DFT-PBEsol gives tetragonal MnBr$_2$ [P4/nbm, #125] a conventional cell volume of 294.1 Å³, a number of formula units Z of 4 and a volume per atom of 24.51 Å³.

DFT-r2SCAN predicts that rhombohedral BaSrS$_2$ [R$\bar{3}$m, #166] has a conventional cell volume (hexagonal axes) of 363.5 Å³, a number of formula units Z of 3 and a volume per atom of 30.29 Å³.

r²SCAN+rVV10 gives orthorhombic KCdCl$_3$ [Pnma, #62] a volume of the conventional unit cell of 501.0 Å³, a number of formula units Z of 4 and a volume per atom of 25.05 Å³.

PET-OMat-S+D3(BJ) (machine-learned potential) gives monoclinic HfS$_3$ [P2$_1$/m, #11] a conventional cell volume (Z = 2) of 158.5 Å³ and a volume per atom of 19.81 Å³.

DFT-r2SCAN predicts that triclinic Cd$_4$Hg$_2$S$_4$TeSe [P1, #1] has a volume of the conventional unit cell of 331.3 Å³ and a number of atoms in the cell of 12.

r²SCAN+SOC gives orthorhombic HgZnSe$_2$ [Pmc2$_1$, #26] a conventional cell volume of 206.1 Å³ and a number of atoms in the cell of 8.

r²SCAN+D3(BJ) gives GaAlPSb [Pmm2] a unit-cell volume (4 atoms) of 96.75 Å³.

DFT-r2SCAN predicts that orthorhombic NaY$_7$Si$_8$ [Pmmn, #59] has a unit cell volume of 701.4 Å³ and a number of formula units Z of 2.

optPBE-vdW gives tetragonal CdVO$_3$ [I4/mcm, #140] a conventional cell volume (20 atoms) of 220.1 Å³ and a volume per atom of 11.00 Å³.

SevenNet-0 (machine-learned potential) predicts that Nb2CSn MAX phase [P63/mmc] has a unit cell volume (Z = 2) of 129.1 Å³.

DFT-r2SCAN predicts that monoclinic Li$_2$SrNpSe$_4$ [P2/m, #10] has a cell volume (8 atoms) of 200.4 Å³.

EAM (force field) predicts that Ta2PtAl3 [R-3m] (remark: doubtful: it relaxed to a cell whose proportions differ from the given one's by over 8%) has a cell volume V (hexagonal axes) of 303.7 Å³ and a number of atoms in the cell of 18.